orthorhombic V₂MgO₅ in Cmcm, No. 63, start: r²SCAN
functional: G0W0@r²SCAN
band gap by G0W0 from r2SCAN: 3.51 eV
least direct gap within one spin by G0W0 from r2SCAN: 3.53 eV
splitting of the conduction edge between the spins by G0W0 from r2SCAN: 0.00 eV
splitting of the valence edge between the spins by G0W0 from r2SCAN: 0.00 eV

Mn3NbO8 in P1, start: r²SCAN
functional: G0W0@r²SCAN
band gap by G0W0 from r2SCAN: 1.20 eV
least direct gap within one spin by G0W0 from r2SCAN: 1.41 eV
splitting of the conduction edge between the spins by G0W0 from r2SCAN: 0.23 eV
splitting of the valence edge between the spins by G0W0 from r2SCAN: 0.91 eV